| crystal | space group | method | result |
|---|---|---|---|
| SrBaTe₂ | R-3m, #166 | r2SCAN+rVV10 and r2SCAN | electron Fröhlich parameter α_e 1.57; polaron binding energy for electrons 30 meV; e⁻ polaron eff. mass 0.51 m0; hole Fröhlich coupling constant 1.78; E_bind of the hole polaron 34 meV; hole-polaron mass m_pol 0.74 m0 |
| Mg₂Si₂AsP₃ | C2, #5 | DFT-r2SCAN | electron Fröhlich parameter α_e 0.274; polaron binding energy for electrons 14 meV; e⁻ polaron eff. mass 0.37 m0; hole Fröhlich coupling constant 0.301; E_bind of the hole polaron 16 meV; hole-polaron mass m_pol 0.42 m0 |
| BaB₂S₄ | R-3c, #167 | r2SCAN+rVV10 and r2SCAN | electron Fröhlich parameter α_e 4.06; polaron binding energy for electrons 97 meV; e⁻ polaron eff. mass 5.0 m0; average longitudinal optical (LO) phonon energy 22 meV |
| TaTiScO₆ | P4₂nm, #102 | DFT-r2SCAN | electron Fröhlich parameter α_e 3.39; polaron binding energy for electrons 316 meV; e⁻ polaron eff. mass 5.9 m0; hole Fröhlich coupling constant 2.95; E_bind of the hole polaron 274 meV; hole-polaron mass m_pol 3.8 m0 |
| SrGe₃S₄ | Pm, #6 | DFT-r2SCAN | electron Fröhlich parameter α_e 0.897; polaron binding energy for electrons 23 meV; e⁻ polaron eff. mass 0.36 m0; hole Fröhlich coupling constant 1.44; E_bind of the hole polaron 38 meV; hole-polaron mass m_pol 1.3 m0 |
| GeO | Pmn2₁, #31 | r2SCAN+rVV10 and r2SCAN | electron Fröhlich parameter α_e 0.700; polaron binding energy for electrons 48 meV; e⁻ polaron eff. mass 0.46 m0; hole Fröhlich coupling constant 0.754; E_bind of the hole polaron 52 meV; hole-polaron mass m_pol 0.54 m0 |
| Al₂Ba₃P₄ | Pnma, #62 | r2SCAN+rVV10 and r2SCAN | electron Fröhlich parameter α_e 1.47; polaron binding energy for electrons 43 meV; e⁻ polaron eff. mass 1.1 m0; hole Fröhlich coupling constant 1.61; E_bind of the hole polaron 47 meV; hole-polaron mass m_pol 1.3 m0 |
| ilmenite-type ZnGeO₃ | R-3, #148 | DFT-r2SCAN | electron Fröhlich parameter α_e 1.28; polaron binding energy for electrons 93 meV; e⁻ polaron eff. mass 0.33 m0; average longitudinal optical (LO) phonon energy 71 meV |
| CuLaBaTeS₂ | Cmcm, #63 | r2SCAN+rVV10 and r2SCAN | electron Fröhlich parameter α_e 1.97; polaron binding energy for electrons 50 meV; e⁻ polaron eff. mass 1.1 m0; hole Fröhlich coupling constant 2.04; E_bind of the hole polaron 51 meV; hole-polaron mass m_pol 1.1 m0 |
| Ga2TeSe2 | Cc | r2SCAN+rVV10 and r2SCAN | electron Fröhlich parameter α_e 0.578; polaron binding energy for electrons 13 meV; hole Fröhlich coupling constant 0.986; E_bind of the hole polaron 23 meV; average longitudinal optical (LO) phonon energy 22 meV |
| CaSbF₅ | P2₁/c, #14 | DFT-r2SCAN | electron Fröhlich parameter α_e 4.83; polaron binding energy for electrons 261 meV; e⁻ polaron eff. mass 3.4 m0; hole Fröhlich coupling constant 8.82; average longitudinal optical (LO) phonon energy 50 meV |
| pyrochlore Ca₂Sb₂O₇ | - | DFT-r2SCAN | electron Fröhlich parameter α_e 1.31; polaron binding energy for electrons 93 meV; e⁻ polaron eff. mass 0.37 m0; hole Fröhlich coupling constant 4.02; E_bind of the hole polaron 298 meV; hole-polaron mass m_pol 8.2 m0 |
| C₅H₈LiNO₄ | P1, #1 | r2SCAN+rVV10 and r2SCAN | electron Fröhlich parameter α_e 7.19; hole Fröhlich coupling constant 6.67; average longitudinal optical (LO) phonon energy 55 meV |
| TaLiF₆ | R-3, #148 | DFT-r2SCAN | electron Fröhlich parameter α_e 18.6; hole Fröhlich coupling constant 17.7; average longitudinal optical (LO) phonon energy 60 meV |
| SnK₂O₂ | P2₁2₁2₁, #19 | DFT-r2SCAN | electron Fröhlich parameter α_e 4.29; polaron binding energy for electrons 157 meV; hole Fröhlich coupling constant 4.93; E_bind of the hole polaron 182 meV; hole-polaron mass m_pol 7.6 m0; average longitudinal optical (LO) phonon energy 34 meV |
| Zn₃MgS₄ | P-43m, #215 | DFT-r2SCAN | electron Fröhlich parameter α_e 0.621; polaron binding energy for electrons 28 meV; e⁻ polaron eff. mass 0.24 m0; hole Fröhlich coupling constant 1.28; E_bind of the hole polaron 58 meV; hole-polaron mass m_pol 1.2 m0 |
| MgGaO₄B | Pnma, #62 | DFT-r2SCAN | electron Fröhlich parameter α_e 1.93; polaron binding energy for electrons 151 meV; e⁻ polaron eff. mass 0.62 m0; hole Fröhlich coupling constant 5.06; E_bind of the hole polaron 411 meV; average longitudinal optical (LO) phonon energy 76 meV |
| TaInO₄ | Pnc2, #30 | DFT-r2SCAN | electron Fröhlich parameter α_e 2.59; polaron binding energy for electrons 200 meV; e⁻ polaron eff. mass 2.1 m0; hole Fröhlich coupling constant 3.52; E_bind of the hole polaron 275 meV; hole-polaron mass m_pol 5.9 m0 |
| SmZnPO | R-3m | DFT-r2SCAN | electron Fröhlich parameter α_e 1.11; polaron binding energy for electrons 55 meV; e⁻ polaron eff. mass 0.93 m0; hole Fröhlich coupling constant 0.929; E_bind of the hole polaron 46 meV; hole-polaron mass m_pol 0.54 m0 |
| KCO₂N₅ | P2₁/c, #14 | DFT-r2SCAN | electron Fröhlich parameter α_e 17.4; hole Fröhlich coupling constant 12.9; average longitudinal optical (LO) phonon energy 22 meV |
| K3PO4 | Pnma | DFT-r2SCAN | electron Fröhlich parameter α_e 3.85; polaron binding energy for electrons 170 meV; e⁻ polaron eff. mass 1.4 m0; average longitudinal optical (LO) phonon energy 42 meV |
| Ga₄ZnAs₄S | R3m, #160 | DFT-r2SCAN | electron Fröhlich parameter α_e 0.108; polaron binding energy for electrons 3.8 meV; e⁻ polaron eff. mass 0.076 m0; hole Fröhlich coupling constant 0.280; E_bind of the hole polaron 10 meV |
| CaO₃ | Aea2, #41 | DFT-r2SCAN | electron Fröhlich parameter α_e 4.97; polaron binding energy for electrons 225 meV; e⁻ polaron eff. mass 6.5 m0; hole Fröhlich coupling constant 5.70; average longitudinal optical (LO) phonon energy 42 meV |
| Cs4Zn3F10 | Cmce | DFT-r2SCAN | electron Fröhlich parameter α_e 4.62; polaron binding energy for electrons 152 meV; e⁻ polaron eff. mass 1.6 m0; hole Fröhlich coupling constant 30.5; average longitudinal optical (LO) phonon energy 31 meV |